DFT results

Compound  Space group  System  Method  Result  experiment
Ba3Zn6Si4TeO20  C2/m, No. 12  -  r2SCAN  energy above hull 0.0 meV/atom; cohesive energy 5.18 eV/atom; density 5.03 g/cm³; formation energy with spin-orbit coupling -2.448 eV/atom  Ba3Zn6Si4TeO20 (monoclinic): density 5.025 g/cm³ (X-ray)
Ba2Mg3In5  P-4m2  -  r2SCAN  absorption of a small sphere in water (400 to 700 nm) 15 μm²/μm³; absorption of a small sphere in water (700 to 1350 nm) 5.4 μm²/μm³  -
Zr2N2Se  P63/mmc, No. 194  N_{i}  HSE06  transition level above valence band (+1/0) 0.24 eV; transition level below conduction band (+1/0) 0.91 eV; transition level above valence band (0/-1) 0.61 eV; transition level below conduction band (0/-1) 0.54 eV; transition level above valence band (-1/-3) 1.07 eV; transition level below conduction band (-1/-3) 0.08 eV  -
ScRuAuZn  Pmmm, No. 47  -  r2SCAN  electrons per atom (filled shells, Sc 3d) 2.0; band centre from the Fermi level (filled shells, Sc 3d) -2.67 eV; electrons per atom (filled shells, Ru 4d) 7.7; band centre from the Fermi level (filled shells, Ru 4d) -1.86 eV; electrons per atom (filled shells, Au 5d) 9.6; band centre from the Fermi level (filled shells, Au 5d) -5.45 eV  -